Calculated properties

r²SCAN gives cubic Cu$_{3}$O$_{12}$Pd$_{4}$Sr in Im$\bar{3}$ (remark: metallic, and in good metals electrons carry most of the heat) a Pugh's ductility index (B/G) of 3.44, a speed of sound (longitudinal) of 6.35 km/s, a v$_{t}$ of 2.91 km/s, a Debye velocity of 3.28 km/s, a Debye temperature T$_{D}$ of 445 K and a lower limit of lattice thermal conductivity of 1.4 W m-1 K-1.

rVV10 gives monoclinic C$_{6}$H$_{14}$N$_{4}$O$_{6}$ in P2$_{1}$/c (remark: doubtful) a directionally averaged hole effective mass (harmonic mean) of 5.496 mₑ.

r²SCAN predicts that monoclinic ordered Ba$_{0.5}$Sr$_{0.5}$O$_{2}$ in C2/m has a calculated direct gap E$_{g}$^dir of 3.58 eV.

r²SCAN gives monoclinic AgS$_{2}$ in Cc a shear modulus μ of 11.1 GPa, an elastic modulus of 30.0 GPa, a Poisson's ratio σ of 0.35, a crystal density of 4.39 g/cm³, a bulk modulus under hydrostatic loading of 31.5 GPa and a universal anisotropic index of 1.6.

r2SCAN+rVV10 gives tetragonal AgAl$_{5}$Se$_{8}$ in P$\bar{4}$2m a 298 K rms displacement ⟨u_c²⟩^(1/2) of silver atoms of 0.144 Å, a 298 K rms displacement ⟨u_⊥c²⟩^(1/2) of silver atoms of 0.169 Å, a 298 K rms displacement ⟨u_c²⟩^(1/2) of aluminum atoms of 0.110 Å, a 298 K rms displacement ⟨u_⊥c²⟩^(1/2) of aluminum atoms of 0.102 Å, a 298 K rms displacement ⟨u_c²⟩^(1/2) of selenium atoms of 0.106 Å and a 298 K rms displacement ⟨u_⊥c²⟩^(1/2) of selenium atoms of 0.107 Å.

PBEsol predicts that a (001)-oriented orthorhombic CrW surface in Imma (12.8 Å thick layer) has a DOS within ~0.2 eV of E$_{F}$ of 0.825 states/eV per atom.

r2SCAN+rVV10 gives monoclinic Cl$_{2}$Hg$_{2}$P in C2/m a minimum P–P interatomic distance of 2.18 Å, a minimum mercury–phosphorus bond distance d$_{min}$ of 2.40 Å and a minimum mercury–chlorine bond distance d$_{min}$ of 2.43 Å.

r²SCAN predicts that SmSF in P4/nmm (at 300 K) has an intragranular κ$_{lat}$ along the a axis (grain size 100 nm) of 4.1 W m-1 K-1, a κ$_{L}$ ∥ b (within one 100 nm grain) of 4.1 W m-1 K-1 and a κ$_{L}$ ∥ c (within one 100 nm grain) of 3.3 W m-1 K-1.

r²SCAN gives orthorhombic CaGa$_{3}$La in Cmcm a minimum coincidence cell area A$_{min}$ on GaN(0001) for misfit up to 2% of 123 Å².

r2SCAN+rVV10 with HSE06 band edges gives interstitial H in NbSeCl3 in P2/c (in the growth that favours it most) a defect formation energy at mid-gap of 1.74 eV.

r²SCAN predicts that orthorhombic Si$_{6}$TaTi$_{2}$ in C222 has an average volume per atom of 14.1 Å³ per atom.

r2SCAN+D3 predicts that amorphous Ge–Sb–Te (37 at.% Ge, 17 at.% Sb and 46 at.% Te) (remark: a learned potential made the glass) has a formation energy per atom of 0.051 eV atom⁻¹.

r²SCAN predicts that tetragonal C$_{4}$LaN$_{8}$RbSi in I$\bar{4}$ has an E above hull of 23 meV/atom, a cohesive energy E$_{c}$ of 5.82 eV atom⁻¹ and a crystal density of 2.75 g/cm³.

PET-OMAD-S (machine-learned potential) gives trigonal InSb$_{2}$Zn$_{2}$ in P$\bar{3}$m1 a ΔE$_{f}$ of 0.00 eV atom⁻¹.

r2SCAN+U+rVV10 predicts that TlCoFe2Cl8 in P-1 has a DOS at the Fermi level (SOC included) of 0.64 per eV per atom.

r2SCAN+U+rVV10 gives monoclinic CrI$_{6}$Nb in Cm a magnetic moment of 0.00 μ_B/atom.